At the r²SCAN+U level, ZnMn3F8 (C222, #21) shows a shear modulus of 17.3 GPa, a Young's modulus of 46.5 GPa, a Poisson ratio of 0.34, a density of 3.63 g/cm³, a hydrostatic bulk modulus of 47.3 GPa and a universal anisotropy index of 1.1.